First-principles data

[r²SCAN, quasi-harmonic to first order] WCoB [No. 62]: r²SCAN orientation-averaged coefficient of linear thermal expansion at 300 K = 5.7 10⁻⁶/K, average linear thermal expansion coefficient from 300 to 1000 K calculated with r2SCAN = 6.7 10⁻⁶/K, mode-averaged Grüneisen parameter at 300 K calculated with the r²SCAN functional = 1.82, αV BT (300 K, r²SCAN) = 6.01 MPa/K
[r²SCAN, quasi-harmonic to first order] KSr2BiF8 [No. 139]: r²SCAN orientation-averaged coefficient of linear thermal expansion at 300 K = 20.6 10⁻⁶/K, mode-averaged Grüneisen parameter at 300 K calculated with the r²SCAN functional = 1.77, αV BT (300 K, r²SCAN) = 4.09 MPa/K